Ag2 Cl2 F4 Ir1 (space group P-1, no. 2) by r²SCAN => m*_DOS (electrons) 30 mₑ, effective conduction band density of states (300 K) 4.1e+21 per cm³, energy distance to the next-lowest conduction band with the same spin orientation 1.61 eV, hole effective mass m_p* 1.3 mₑ, valence-band density-of-states effective mass 1.4 mₑ, effective density of states in the valence band at 300 K 4.4e+19 per cm³
La2(CN2)3 (space group C2/m) by r²SCAN => m*_DOS (electrons) 2.0 mₑ, effective conduction band density of states (300 K) 6.9e+19 per cm³, splitting between the lowest and second-lowest conduction bands 0.70 eV, hole effective mass m_p* 3.4 mₑ, valence-band density-of-states effective mass 9.7 mₑ, effective density of states in the valence band at 300 K 7.6e+20 per cm³
BiAlO3 (space group P21/c) by r²SCAN => m*_DOS (electrons) 0.92 mₑ, effective conduction band density of states (300 K) 2.2e+19 per cm³, splitting between the lowest and second-lowest conduction bands 1.00 eV, hole effective mass m_p* 1.7 mₑ, valence-band density-of-states effective mass 5.0 mₑ, effective density of states in the valence band at 300 K 2.8e+20 per cm³
Ag1 F4 In1 (space group P21/c, no. 14) by r²SCAN => m*_DOS (electrons) 0.47 mₑ, effective conduction band density of states (300 K) 8.1e+18 per cm³, splitting between the lowest and second-lowest conduction bands 4.28 eV, hole effective mass m_p* 5.0 mₑ, valence-band density-of-states effective mass 6.0 mₑ, effective density of states in the valence band at 300 K 3.7e+20 per cm³
Be4B6O12S (space group I-43m) by r²SCAN => m*_DOS (electrons) 1.5 mₑ, effective conduction band density of states (300 K) 4.6e+19 per cm³, splitting between the lowest and second-lowest conduction bands 0.15 eV, hole effective mass m_p* 3.7 mₑ, valence-band density-of-states effective mass 19 mₑ, effective density of states in the valence band at 300 K 2e+21 per cm³
Ag1 Ca1 La1 S1 Se2 (space group Cmcm, no. 63) by r2SCAN+rVV10 => m*_DOS (electrons) 1.1 mₑ, effective conduction band density of states (300 K) 3.1e+19 per cm³, splitting between the lowest and second-lowest conduction bands 0.08 eV, hole effective mass m_p* 1.2 mₑ, valence-band density-of-states effective mass 1.1 mₑ, effective density of states in the valence band at 300 K 2.9e+19 per cm³
Ba2GdPaO6 (space group Fm-3m) by r²SCAN => m*_DOS (electrons) 41 mₑ, effective conduction band density of states (300 K) 6.6e+21 per cm³, energy distance to the next-lowest conduction band with the same spin orientation 0.46 eV, opposite-spin CB edge relative to the overall CB minimum 0.00 eV, hole effective mass m_p* 0.95 mₑ, valence-band density-of-states effective mass 4.1 mₑ
Li4 Pa3 Se8 (space group R-3m, no. 166) by r2SCAN+rVV10 => m*_DOS (electrons) 17 mₑ, effective conduction band density of states (300 K) 1.7e+21 per cm³, energy distance to the next-lowest conduction band with the same spin orientation 0.01 eV, valence-band density-of-states effective mass 20 mₑ, effective density of states in the valence band at 300 K 2.2e+21 per cm³, valence-band separation E_v1 − E_v2 within the VBM spin channel 0.06 eV